{"formula": "tetragonal Tm2Ge2O7", "sg": "P41212, no. 92", "xc": "r²SCAN", "m* of holes parallel to the (001) plane [m₀]": 30, "effective mass of holes in the c direction [m₀]": 6.0}
{"formula": "scheelite-type NaBiW2O8", "sg": "I-4, no. 82", "xc": "r²SCAN", "m* of holes parallel to the (001) plane [m₀]": 1.2}
{"formula": "Cs4AuH3", "sg": "Pmmm", "xc": "r2SCAN+rVV10", "a-axis hole mass m_h,a [m₀]": 0.85, "effective mass of holes in the c direction [m₀]": 0.98, "hole effective mass along the b axis [m₀]": 1.1}
{"formula": "triclinic C34H32N2O4", "sg": "P-1, no. 2", "xc": "r2SCAN+rVV10", "hole eff. mass (14° from [1−10]) [m₀]": 6.8, "hole eff. mass (9° from [110]) [m₀]": 14, "m_h* (10° from c*) [m₀]": 35}
{"formula": "NaHF2", "sg": "R-3m", "xc": "r²SCAN", "m* of holes parallel to the (001) plane [m₀]": 9.1, "effective mass of holes in the c direction [m₀]": 3.4}
{"formula": "trigonal FrRb2H3", "sg": "P-3m1, no. 164", "xc": "r2SCAN+rVV10", "m* of holes parallel to the (001) plane [m₀]": 1.2, "effective mass of holes in the c direction [m₀]": 0.51}
{"formula": "monoclinic Tl2Tb2HfS6", "sg": "C2/m, no. 12", "xc": "r2SCAN+rVV10", "hole effective mass perpendicular to the ab plane [m₀]": 0.25, "hole effective mass along the b axis [m₀]": 0.88, "a-axis hole mass m_h,a [m₀]": 1.2}
{"formula": "tetragonal Mn2ZrGe4O12", "sg": "P4/nbm, no. 125", "xc": "r2SCAN+U", "m* of holes parallel to the (001) plane [m₀]": 14, "effective mass of holes in the c direction [m₀]": 11}
{"formula": "monoclinic Na5GeAs3", "sg": "P21/c, no. 14", "xc": "r²SCAN", "hole effective mass along the b axis [m₀]": 0.59, "m_h* (14° from c*) [m₀]": 2.1, "effective mass of holes at 14° to the a-axis [m₀]": 3.2}
{"formula": "monoclinic SrBiSe3", "sg": "C2/m, no. 12", "xc": "r2SCAN+rVV10", "hole effective mass along the b axis [m₀]": 0.16, "m_h* (7° from c*) [m₀]": 0.56, "effective mass of holes at 7° to the a-axis [m₀]": 2.7}
{"formula": "orthorhombic LiV2O5", "sg": "Pmn21, no. 31", "xc": "r2SCAN+U", "a-axis hole mass m_h,a [m₀]": 3.4, "effective mass of holes in the c direction [m₀]": 9.4}
{"formula": "orthorhombic BiN2F5", "sg": "Immm, no. 71", "xc": "r2SCAN+rVV10", "hole effective mass along the b axis [m₀]": 3.8}
{"formula": "Rb2KH3", "sg": "Immm", "xc": "r2SCAN+rVV10", "a-axis hole mass m_h,a [m₀]": 1.2, "hole effective mass along the b axis [m₀]": 1.2, "effective mass of holes in the c direction [m₀]": 1.5}
{"formula": "tetragonal SrAl2Te4", "sg": "I4/m, no. 87", "xc": "r2SCAN+rVV10", "m* of holes parallel to the (001) plane [m₀]": 1.2, "effective mass of holes in the c direction [m₀]": 0.24}
{"formula": "triclinic C28H26N4O10S2", "sg": "P-1, no. 2", "xc": "r2SCAN+rVV10", "hole eff. mass (10° from [110]) [m₀]": 3.1, "m_h at 21° to the (100) plane normal [m₀]": 5.5, "m_h* (3° from c*) [m₀]": 35}
{"formula": "monoclinic ZnMnSi2O6", "sg": "C2/c, no. 15", "xc": "r2SCAN+U", "hole effective mass at 3° from the c axis [m₀]": 7.2}
{"formula": "AcScGeO5", "sg": "C2/c", "xc": "r²SCAN", "effective mass of holes in the c direction [m₀]": 0.79, "hole effective mass along the b axis [m₀]": 16, "hole effective mass perpendicular to the bc plane [m₀]": 24}
{"formula": "tetragonal Ac2MgN2Br2", "sg": "I4/mmm, no. 139", "xc": "r2SCAN+rVV10", "m* of holes parallel to the (001) plane [m₀]": 0.67}
{"formula": "monoclinic InSbSe", "sg": "Pm, no. 6", "xc": "r2SCAN+rVV10", "hole effective mass at 19° from the c axis [m₀]": 0.37, "hole effective mass along the b axis [m₀]": 0.93, "m_h at 19° to the (100) plane normal [m₀]": 2.3}
{"formula": "orthorhombic CsCu2Br3", "sg": "Cmcm, no. 63", "xc": "r2SCAN+rVV10", "a-axis hole mass m_h,a [m₀]": 2.2, "hole effective mass along the b axis [m₀]": 3.0, "effective mass of holes in the c direction [m₀]": 3.3}
{"formula": "monoclinic CrPSe3", "sg": "P21/m, no. 11", "xc": "r2SCAN+rVV10", "hole effective mass along the b axis [m₀]": 0.65, "m_h at 22° to the (100) plane normal [m₀]": 3.1, "hole effective mass at 22° from the c axis [m₀]": 10}
{"formula": "orthorhombic SrLa4Al4TiO15", "sg": "Cmmm, no. 65", "xc": "r²SCAN", "a-axis hole mass m_h,a [m₀]": 1.5, "hole effective mass along the b axis [m₀]": 1.7, "effective mass of holes in the c direction [m₀]": 2.5}
{"formula": "rhombohedral RbLaPo2", "sg": "R-3m, no. 166", "xc": "r2SCAN+rVV10", "m* of holes parallel to the (001) plane [m₀]": 0.50, "effective mass of holes in the c direction [m₀]": 2.3}
{"formula": "trigonal LiLa2Fe2Po2O12", "sg": "P3, no. 143", "xc": "r2SCAN+U", "m* of holes parallel to the (001) plane [m₀]": 33}